DFT results

Formula & Symmetry & Theory & L* & a* value & Yellowness (b*) & C* (CIELAB color) \\
\hline
Ca$_2$NiP$_2$ & C2/m, no. 12 & r2SCAN & 66 & -2 & 2 & 3 \\
Sr$_2$Pd$_3$CuAl$_4$ & P$\bar{4}$m2, no. 115 & r2SCAN & 89 & -4 & 7 & 9 \\
YScZn$_4$ & P6/mmm, no. 191 & r2SCAN & 76 & 3 & 9 & 10 \\
CaNiAl$_3$ & I4mm, no. 107 & r2SCAN & 78 & 9 & 0.00 & 9 \\
Pd$_2$Cu$_5$Au$_5$ & C2/m, no. 12 & r2SCAN & 83 & 1 & 6 & 6 \\
ScPd$_2$Al & P4/mmm, no. 123 & r2SCAN & 73 & 8 & 12 & 14 \\
BaSrPdAu & F-43m & r2SCAN & 75 & 2 & -5 & 5 \\
RhSbSe & Pmn2$_1$, no. 31 & r2SCAN & 76 & 0.00 & -2 & 2 \\